Calculated properties

crystal & space group & functional & energy above the convex hull [meV/atom] & E_coh per atom [eV atom⁻¹] & ρ_calc [g/cc] \\
\hline
CaB12Cl12 & C2/c & r²SCAN+rVV10 & 0.0 & 4.79 & 2.00 \\